First-principles data

At the a learned potential, on a structure that the potential relaxed and DFT didn't level, Y4Co4Tl3Ga [Pmm2] shows a mean atomic volume of the structure optimised with a machine-learned potential and not with DFT of 20.13 Å³/atom, a MLIP formation energy (MLIP-relaxed structure, no DFT relaxation) of -0.371 eV per atom and a MLIP energy above competing phases (MLIP-relaxed structure, no DFT relaxation) of 36 meV/atom. According to a learned potential, on a structure that the potential relaxed and DFT didn't, Hf2TiNbTe2 [P4mm, tetragonal] has a mean atomic volume of the structure optimised with a machine-learned potential and not with DFT of 22.74 Å³/atom, a MLIP formation energy (MLIP-relaxed structure, no DFT relaxation) of -0.542 eV per atom and a MLIP energy above competing phases (MLIP-relaxed structure, no DFT relaxation) of 58 meV/atom. According to a learned potential, on a structure that the potential relaxed and DFT didn't, W3Si5Bi [P4/nmm, tetragonal] has a mean atomic volume of the structure optimised with a machine-learned potential and not with DFT of 15.31 Å³/atom, a MLIP formation energy (MLIP-relaxed structure, no DFT relaxation) of -0.155 eV per atom and a MLIP energy above competing phases (MLIP-relaxed structure, no DFT relaxation) of 94 meV/atom.